YTi₂Pt₂In₃ in Amm2, #38
functional: r2SCAN meta-GGA
per-atom electron population of the occupied In(5s) states: 1.1
indium 5s band centre (filled states only, Fermi level at zero): -6.12 eV
per-atom electron population of the occupied In(5p) states: 2.3
indium 5p band centre (filled states only, Fermi level at zero): -3.11 eV

W₆Co₆C in Fd-3m, #227
functional: r2SCAN meta-GGA
directionally averaged linear thermal expansion coefficient αL at 1000 K: 8.0 ppm/°C
directionally averaged linear thermal expansion coefficient αL at 1300 K: 8.0 ppm/°C

clinosafflorite (cobalt diarsenide)
functional: r²SCAN+SOC
remark: The undoped crystal's own electrons and holes change the coefficient by 10 μV/K or more up to 10¹⁸ per cm³ at 300 K, up to 10²⁰ at 600 K and up to 10²⁰ at 900 K, and the second set's often at heavier doping and lower temperature too. Those values, of which some even have their sign reversed, hang on the gap, and on giving electrons and holes the same relaxation time. r2SCAN usually makes a gap too narrow. HSE06 gives these bands a gap of 0.28 eV
intrinsic Seebeck coefficient at 300 K with DOS scattering: 298 μV/K
intrinsic Seebeck coefficient at 600 K with DOS scattering: 183 μV/K
intrinsic Seebeck coefficient at 900 K with DOS scattering: 110 μV/K

MgTaCo₂ in P4/mmm, #123, +0.8% isotropic strain within the (001) plane
functional: r2SCAN meta-GGA
out-of-plane strain ε⊥ for the (001) orientation: -0.488 %

CaNbRu in P4/nmm
functional: r2SCAN meta-GGA
average interband contribution to Im(ε) in the 800–2500 nm range: 22

trigonal La₂O₃ (0001) covered by Sb (0001)
functional: r²SCAN+rVV10
remark: this method failed a lab check: work of separation
work of separation: 0.332 J m⁻²

RbTaCl₆ in C2/c, #15, at 300 kelvin
functional: r²SCAN+rVV10
lattice contribution to the thermal conductivity: 0.45 W/(m K)
isotopically pure lattice thermal conductivity: 0.45 W/(m K)
lattice thermal conductivity at a grain size of 100 nm: 0.42 W/(m K)
lattice thermal diffusivity (D_lat): 0.31 mm²/s
volumetric heat capacity at constant volume: 1.45 MJ/(m³ K)
specific-heat-weighted anharmonic phonon linewidth in percent of frequency: 5.8

Y₃HfBi₅ in P6₃/mcm, #193
functional: r²SCAN+rVV10
wavelength of the reflectance dip: 660 nm
R_min at the reflectivity dip: 52 %

BaSrSi₄ in Pnma, #62
functional: r2SCAN meta-GGA
rms atomic displacement of barium per Cartesian direction at 0 K: 0.041 angstrom
rms atomic displacement of strontium per Cartesian direction at 0 K: 0.051 angstrom
rms atomic displacement of silicon per Cartesian direction at 0 K: 0.060 angstrom

Ca2Mg3Pt2Sn in Cm
functional: r2SCAN meta-GGA
remark: metallic, and in good metals electrons carry most of the heat
bulk/shear modulus ratio: 2.28
longitudinal sound velocity vL: 3.92 km/s
transverse acoustic velocity: 2.06 km/s
mean sound velocity vm: 2.31 km/s
Debye temp.: 243 K
κL,min: 0.56 W/(m K)

Nd2Ti2O7 in P21
functional: r²SCAN+rVV10
static dielectric constant: 35.4
lab value: static permittivity 36 (ceramic, microwave)

Hf₃Rh₅/4H-SiC (000-1) stack
functional: r2SCAN meta-GGA
γ_int: 1.39 J m⁻²

V₃O₄F₂ in Pmn2₁, #31
functional: PBEsol+U
elastic stiffness C11: 336 GPa
elastic stiffness C12: 138 GPa
elastic stiffness C13: 131 GPa
elastic stiffness C22: 246 GPa
elastic stiffness C23: 166 GPa
elastic stiffness C33: 235 GPa

TlUSeS₂ in Pmmn, #59
functional: r²SCAN+rVV10
Vzz(Tl): 4.43 ×10²¹ V/m²
ηQ(Tl): 0.86
Vzz(Se): -1.77 ×10²¹ V/m²
ηQ(Se): 0.62
Vzz(S): -0.79 ×10²¹ V/m²
ηQ(S): 0.04

HfIr₄Zn₂Ga in P4/mmm, #123, recoil-free γ-ray resonance absorption by iridium-193
functional: r2SCAN meta-GGA
isomer shift (IS) at the Ir site relative to Ir metal: -0.65 mm/s

Heusler Ru2MnGa in Fm-3m
functional: SCAN
Mn spin moment: 2.86 μB

Na2SnTeO6 in P-31c
functional: r2SCAN meta-GGA
formation energy relative to the convex hull: 33 meV/atom
energy of cohesion: 4.12 eV per atom
ρ: 4.88 g/cc
energy of formation including the spin-orbit interaction: -1.640 eV per atom

Sc₃Au₂Sn₃ in P-62m, #189
functional: r2SCAN meta-GGA
per-atom electron population of the occupied Sn(5p) states: 3.0
tin 5p band centre (filled states only, Fermi level at zero): -3.13 eV

GeTiO₄ in P2₁/c, #14
functional: DFT (PBEsol)
min. optical phonon freq. at Γ (imag. as negative): 36.24 cm^-1
direction-averaged lattice contribution to the thermal conductivity at 300 K: 7.391 W/(m K)
average κL at 300 K (isotopically pure): 7.444 W/(m K)

RbPaS₃ in Pm-3m, #221, missing rubidium atom (v_Rb), in the growth limit that most favours this defect
functional: r²SCAN+rVV10 with HSE06 band edges
remark: further charges may be stable
energy of formation for net charge +1 with the electron chemical potential at the VBM: 1.94 eV
energy of formation for net charge -1 with the electron chemical potential at the VBM: 1.99 eV

La₄YAu₅ in P4/mmm, #123
functional: r2SCAN meta-GGA
average La Bader charge: 1.48 e
average Y Bader charge: 1.75 e
average Au Bader charge: -1.54 e

Cs₂LiAsO₄ in Cmc2₁, #36
functional: r2SCAN meta-GGA
K0: 34 GPa

Tl₃Sr₂YO₈ in Pmc2₁, #26
functional: r2SCAN meta-GGA
K0: 120 GPa

PdCrGeO₆ in P4₂nm, #102
functional: r²SCAN shifted to the HSE06 gap
calculated energy difference ΔE (absorption onset minus band gap): 0.04 eV
absorption threshold for vertical transitions at α = 10 μm⁻¹: 2.27 eV
589 nm absorption coefficient due to k-conserving transitions: 0.00 per μm
η_max of an ideal 0.5 μm thick solar cell (direct transitions only): 15.0 %